Calculated properties

tetragonal TiCd(001) surface (P4/nmm, No. 129) by r2SCAN (remark: on (001), nearest to Cd) -> r²SCAN barrier height ΔE‡ for dissociating adsorbed H₂O 1.06 eV, ΔE‡_diss from H₂O(g) (r²SCAN) 0.78 eV, DFT-r2SCAN transition-state energy for bond cleavage in H₂O 0.784 eV
orthorhombic Ta₂RuAu(001) surface (Pmma, No. 51) by r2SCAN (remark: on (001), O next to Ta, H to Au and Ta) -> r²SCAN barrier height ΔE‡ for dissociating adsorbed H₂O 0.69 eV, ΔE‡_diss from H₂O(g) (r²SCAN) 0.01 eV, energy of dissociatively adsorbed H₂O with adjacent fragments, using the r²SCAN functional -1.35 eV, DFT-r2SCAN transition-state energy for bond cleavage in H₂O 0.01 eV